First-principles data

With r2SCAN+rVV10, we obtain for NiGeO3 (R-3) (remark: other calculations of this phase find no net moment) a total spin moment of 2.0 μB/formula unit.